crystal  symmetry  case  functional  remark  result  measured
rhombohedral GaZnAsS  #160  +2.25% biaxial strain in the (0001) plane  DFT (LDA)  -  V/N 21.2 Å^3/atom  -
monoclinic aluminium sulphide  #12  -  r2SCAN+D3(BJ)  without LO-TO splitting  maximum zone-center phonon frequency (no LO-TO splitting) 549 1/cm  -
TiTaCr4  F-43m  Zr substituting for Ti, 1 in 4  DFT (LDA)  -  N(E) within ~0.4 eV of E<sub>F</sub> 0.810 states/eV per atom  -
rhombohedral DyNaSe<sub>2</sub>  #166  at 300 K  r2SCAN+rVV10  -  median speed of heat-carrying phonons along the highest-κ direction 1.4 km s⁻¹; median τ of heat-carrying phonons along the κ<sub>max</sub> direction 12 ps  -
hcp yttrium  #194  -  vdW-DF3-opt2  -  elastic modulus C<sub>33</sub> 86.3 GPa; elastic modulus C<sub>44</sub> 25.2 GPa  C33 76.9 GPa, C44 24.31 GPa (hcp, single crystal, 300 K)
tetragonal InCs<sub>4</sub>Cl<sub>5</sub>  #79  -  r2SCAN+rVV10  -  effective mass of holes in the a–b plane 29 m_0; hole effective mass along [001] 0.70 m_0  -
Fm-3m NaF(100) on P-421m BaS3(001)  -  -  r2SCAN+rVV10 with HSE06 band edges  -  VBO (film − the substrate) -2.28 eV; CBO (film − the substrate) 4.11 eV  -
Y<sub>40</sub>O<sub>60</sub> glass  -  tungsten atom occupying an yttrium site (WY)  hybrid DFT (HSE06)  this method failed its lab check; a learned potential made the glass  site-to-site spread (1σ) of the (+3/+2) transition level above the valence band maximum 0.30 eV; site-to-site spread (1σ) of the (+2/+1) transition level above the valence band maximum 0.26 eV; site-to-site spread (1σ) of the (+1/0) transition level above the valence band maximum 0.37 eV; site-to-site spread (1σ) of the (0/-1) transition level above the valence band maximum 0.36 eV; site-to-site spread (1σ) of the (+2/0) transition level above the valence band maximum 0.14 eV; site-to-site spread (1σ) of the (+1/-1) transition level above the valence band maximum 0.19 eV  -